Calculations on Ge3Sn2SeTe4 (I4mm) with DFT-PBEsol (remark: without LO-TO splitting) yield a highest zone-center phonon frequency of 165 cm-1.
With DFT-r2SCAN, we obtain for CdHg4Se2Te3 (Imm2) ((010)-plane biaxial strain: +1%, cell clamped out of plane) a lowest optical phonon at the zone centre (negative if imaginary) of 14.33 cm⁻¹.
With DFT-PBEsol, we obtain for Ni3PdCo (Imm2) ([001] axis strained uniaxially by +1.2%) a lattice constant a of 2.542 Å, a lattice constant b of 3.480 Å, a lattice constant c of 12.84 Å, a density of 9.981 g/cm³, a mean distance to the nearest neighbour of 2.442 Å and a shortest distance from Co to its first shell of neighbours of 2.403 Å.
Calculations on Sn4Sr (Cmcm) with DFT-r2SCAN yield a highest mode slope of 3.5 cm-1/GPa, a highest mode Gruneisen parameter of 1.00, a least Gruneisen parameter of modes from 50 cm-1 of 0.7 and a bulk modulus of 44 GPa.
With HSE06+BSE, we obtain for tetragonal perovskite HfSrO3 ((100)-plane biaxial strain: +4.5%, cell clamped out of plane) a refractive index at 589 nm with excitons of 2.150.
With DFT-r2SCAN, we obtain for Zn2Ni3Si (Cmmm) an elastic constant (C44) of 111 GPa, an elastic constant (C55) of 116 GPa and an elastic constant (C66) of 22.0 GPa.
With DFT-r2SCAN, we obtain for Fe8Co (R-3) a largest atomic moment of 2.82 μB, a magnetisation of 2.56 T, a size of the spin polarisation at Fermi level of 64 % and a lead of parallel spins over the best other order of 279 meV per magnetic atom.
With DFT-r2SCAN, we obtain for Au3GeSb2 (I4/mmm) a quadrupole coupling size (Sb) of 77.0 MHz and a highest NQR line (Sb) of 23.1 MHz.
With DFT-r2SCAN, we obtain for B6Sb (R-3m) a mean electron effective mass of 0.22 m_e.
Calculations on interstitial Ga (Ga_i) in chalcopyrite GaAgS2 with r2SCAN with HSE06 band edges (remark: further charges may be stable) yield a zero phonon line (electron capture at charge +2) of 1.71 eV and a mean phonon energy (electron capture at charge +2) of 32 meV.
Calculations on ZnMg2SrSi (I4mm) with DFT-r2SCAN yield a states at the Fermi level per eV per atom of its element (Sr 4d) of 0.42, a states at the Fermi level per eV per atom of its element (Zn 3d) of 0.005 and a states at the Fermi level per eV per atom of its element (Si 3p) of 0.29.
Calculations on RhPdAgF6 (P4_2nm) with DFT-r2SCAN yield an energy above hull of 41 meV/atom, a cohesive energy of 3.47 eV/atom and a density of 5.63 g/cm³.